| compound | space group | system | method | Seebeck coefficient at 300 K and a carrier concentration of 1e+18 cm⁻³ [uV/K] | Seebeck coefficient at 300 K and a carrier concentration of 1e+19 cm⁻³ [uV/K] | Seebeck coefficient at 300 K and a carrier concentration of 1e+20 cm⁻³ [uV/K] |
|---|---|---|---|---|---|---|
| ZrGeTeSe3 | Cmc21, no. 36 | valence-band holes | HSE06 + spin-orbit coupling | 408 | 217 | 72 |